Computed values

## rhombohedral Fe4Co3 (R-3m, #166)
r2SCAN results
wavelength (dip in reflectance): 430 nm
reflectance (dip in reflectance): 50 %

## cubic TaNi3S4 (P-43m, #215)
r2SCAN results
wavelength (dip in reflectance): 580 nm
reflectance (dip in reflectance): 12 %

## tetragonal BaGaAsF (P4/nmm, #129)
r2SCAN results
wavelength (dip in reflectance): 740 nm
reflectance (dip in reflectance): 22 %

## Fr2KZnF6 (Fm-3m)
r2SCAN results
wavelength (dip in reflectance): 420 nm
reflectance (dip in reflectance): 0.0 %